## Hf-V-Rh compound Hf2V3Rh in R-3m
DFT-r2SCAN results
absolute value of eQV_zz/h at the vanadium nucleus: 1.22 MHz
frequency of the uppermost V NQR line: 0.240 MHz
EFG tensor eigenvalue V_zz for Rh: 0.36 ×10²¹ V/m²
η_Q(Rh): 0.00

## Ba2HoCu3O6 in P4/mmm
DFT-r2SCAN results
bulk modulus B_0: 106 GPa